Computed values

Within r2SCAN+rVV10, tetragonal Al2CS (I-42d) is found to have a volume of the unit cell (16 atoms) of 242.4 Å³.
84R-SiC (R3m) was studied in r2SCAN, where its unit cell volume (hexagonal axes) equals 1736 Å³ and its number of formula units Z equals 84.
Within r2SCANh, tetragonal Mg4CuAg3Sb4 (I-4m2) is found to have a unit cell volume (48 atoms) of 1037 Å³ and a volume per atom of 21.60 Å³.
Within rev-vdW-DF2, tetragonal CaAuMgSi2 (I-4m2) is found to have a volume of the conventional unit cell of 192.9 Å³, a number of formula units Z of 2 and a volume per atom of 19.29 Å³.
Within PBEsol, kappa-Fe3AlC (Pm-3m) is found to have a cell volume V of 51.83 Å³ and a number of atoms in the cell of 5.
Within PET-OMat-S (machine-learned potential), Sr5CaMg4 (P4/mmm) is found to have a cell volume V of 389.2 Å³ and a number of atoms in the cell of 10.
Within PBEsol, cubic ZrPb (Pm-3m) is found to have a conventional cell volume (2 atoms) of 46.09 Å³ and a volume per atom of 23.05 Å³.
Within r2SCAN+rVV10, triclinic C10H9ClO2 (P-1) is found to have a volume of the conventional unit cell (Z = 2) of 426.8 Å³ and a volume per atom of 9.700 Å³.
Within r2SCAN, orthorhombic Re5FeB2 (Amm2) is found to have a conventional cell volume of 191.4 Å³ and a number of formula units Z of 2.
Within PET-OMat-S (machine-learned potential), cubic perovskite calcium zirconium oxide is found to have a volume of the conventional unit cell of 70.78 Å³ and a number of atoms in the cell of 5.
Within PET-OMat-S (machine-learned potential), tetragonal Rb2InBr4Cl (I4mm) is found to have a volume of the unit cell (Z = 2) of 642.7 Å³.
Within r2SCAN, scheelite-type zirconium orthosilicate is found to have a cell volume V (24 atoms) of 236.7 Å³.
rock-salt thorium monocarbide (Fm-3m) was studied in PBE, where its cell volume equals 153.2 Å³ and its number of atoms in the cell equals 8.
Within LDA, B4N3P (Imm2) is found to have a unit-cell volume (Z = 2) of 163.5 Å³ and a volume per atom of 10.22 Å³.
Within r2SCAN, monticellite (CaMgSiO4) (Pnma) is found to have a volume of the unit cell of 339.9 Å³ and a number of formula units Z of 4.
Within r2SCANh, orthorhombic Pd2ClF3 (Pmn21) is found to have a cell volume of 185.4 Å³ and a number of atoms in the cell of 12.